Simulation summary

| crystal | space group | case | method | remark | result |
|---|---|---|---|---|---|
| MnFe3V2P6O24 | P1 | - | r2SCAN+U | - | magnetisation 0.027 T |
| In2Fe3La5 | I213 | - | r2SCAN | - | nearest neighbours (Fe–In) 2.74 Å; nearest neighbours (La–Fe) 2.91 Å |
| GaY8As3Se4 | R-3m | - | r2SCAN | - | mean Bader basin volume (Y) 16.1 Å³; mean Bader basin volume (Ga) 33.6 Å³; mean Bader basin volume (As) 33.4 Å³; mean Bader basin volume (Se) 33.0 Å³ |
| cubic Zr3N4 | - | Ru_Zr, 1-in-12 replacement | RS-DDH+SOC | - | calculated gap between filled and empty levels 0.632 eV |
| Np3PN6 | Cmc21 | - | r2SCAN | - | calculated band gap 0.14 eV |
| Ta3Ir2In3 | P-62m | - | r2SCAN | - | energy of formation -0.26 eV per atom |
| 1T-SnSe2 | - | temperature: 600, bands: hse06, doping: 19 | Boltzmann transport at a constant relaxation time (r2SCAN's bands fitted to HSE06's, with spin-orbit coupling) | - | Seebeck coefficient with 10¹⁹ electrons per cm³ at 600 K from the bands alone -392 μV/K; conductivity mass with 10¹⁹ electrons per cm³ at 600 K 0.31 mₑ; complexity factor with 10¹⁹ electrons per cm³ at 600 K 6.3; peak power factor with electrons at 600 K for 10 fs 40.9 μW/(cm K²); peak power factor with electrons at 600 K for 10 fs along the best axis 48.6 μW/(cm K²); ratio of the best axis's peak power factor with electrons at 600 K to the worst axis's at that doping 2.0 |
| KTaO3 | Cmmm | - | PET-OMat-S (machine-learned potential) | - | energy relative to the Pm-3m structure 28.65 meV/atom |
| YCN2F | P21/m | holes | HSE06 + spin-orbit coupling | - | highest power factor over relaxation time (300 K) 9.2 ×10¹⁰ W/(m K² s); highest power factor over relaxation time (600 K) 30 ×10¹⁰ W/(m K² s); highest power factor over relaxation time (900 K) 49 ×10¹⁰ W/(m K² s) |
| BaMg2OsH8 | P42/mmc | - | r2SCAN | - | r2SCAN gap without the coupling 2.52 eV |
| amorphous Zr–O (33.3 at.% Zr and 66.7 at.% O) | - | Lu_Zr, site-to-site average | r2SCAN | the same calculation in HSE06 failed its lab check; a learned potential made the glass | transition level above valence band (0/-1) 0.41 eV |
| NiBi2YO6 | R3 | - | r2SCAN+U | - | energy above hull 143 meV/atom; density 7.87 g/cm³; formation energy with spin-orbit coupling -1.724 eV/atom |
| TmKCl4 | C2/c | - | HSE06 | 4f levels left out | calculated band gap 6.49 eV |
| Ti3MnCo4 | R-3m | - | r2SCAN | - | field gradient Vzz (Mn) 0.27 ×10²¹ V/m²; field gradient's asymmetry (Mn) 0.00; quadrupole coupling size (Mn) 2.14 MHz; highest NQR line (Mn) 0.641 MHz |
| VLaOS2 | C2/m | - | r2SCAN | - | field gradient Vzz (La) 11.7 ×10²¹ V/m²; field gradient's asymmetry (La) 0.74; quadrupole coupling size (La) 58.3 MHz; highest NQR line (La) 11.8 MHz; field gradient Vzz (O) -2.13 ×10²¹ V/m²; field gradient's asymmetry (O) 0.54 |
| TiRh2Sn2 | Pmmn | - | r2SCAN | - | resistivity times mean free path along worst axis 105 ×10⁻¹⁶ Ω m²; spin polarisation of current 19 % |
| BaB6 | Pm-3m | holes | r2SCAN + spin-orbit coupling | The undoped crystal's own electrons and holes change the coefficient by 10 μV/K or more up to 10¹⁹ per cm³ at 300 K, up to 10²⁰ at 600 K and up to 10²⁰ at 900 K, and the second set's often at heavier doping and lower temperature too. Those values, of which some even have their sign reversed, hang on the gap, and on giving electrons and holes the same relaxation time. r2SCAN usually makes a gap too narrow. HSE06 gives these bands a gap of 0.40 eV | highest power factor over relaxation time (300 K) 14 ×10¹⁰ W/(m K² s); highest power factor over relaxation time (600 K) 42 ×10¹⁰ W/(m K² s); highest power factor over relaxation time (900 K) 72 ×10¹⁰ W/(m K² s) |
| Ti3NbN4 | Pm-3m | - | r2SCAN | - | nearest neighbours (Nb–N) 2.14 Å; nearest neighbours (Ti–N) 2.14 Å |
| Sn2Ag4Y3Si2 | Immm | - | r2SCAN | - | elastic constant (C55) 46.4 GPa; elastic constant (C66) 62.5 GPa |
| MnCuTeO6 | P42nm | - | r2SCAN | - | sizes of spin moments (with spin-orbit coupling, Cu) 0.79 μB; sizes of spin moments (with spin-orbit coupling, Mn) 2.72 μB; net spin moment (with spin-orbit coupling) 2.00 μB per formula unit |
| MgNb2O6 (100) [Pbcn] on top of MoS2 (0001) [R3m] | - | - | r2SCAN+rVV10 | - | work of separation 0.50 J/m²; shortest distance across 2.54 Å; interface dipole -0.37 eV |
| CeLi2NaSb2 | P-3m1 | Mössbauer signal from 121Sb nuclei | r2SCAN | - | isomer shift against InSb (Sb) 1.53 mm/s; quadrupole coupling (Sb) -0.92 mm/s; field gradient Vzz (Sb) 2.10 ×10²¹ V/m²; field gradient's asymmetry (Sb) 0.01 |
| Pd7Se4 | P21212 | neutral V_Se, 2a site (0, 0, 0.67), Se-rich conditions | r2SCAN | - | defect formation energy 2.05 eV |
| Zr4HfSe5Te5 | P3m1 | - | rev-vdW-DF2 | - | volume 27.5 Å³ per atom |